{"formula": "bismuth indium tantalum oxide (Bi3InTa4O16)", "sg": "P1, no. 1", "xc": "Meep, on r2SCAN with the gap of HSE06", "efficiency of one zone of a flat lens at a wavelength of 365 nm [%]": 85.9}
{"formula": "Pb2Ti3O8", "sg": "C2/m", "xc": "Meep, on r2SCAN+rVV10 with the gap of HSE06", "efficiency of one zone of a flat lens at a wavelength of 365 nm [%]": 82.4}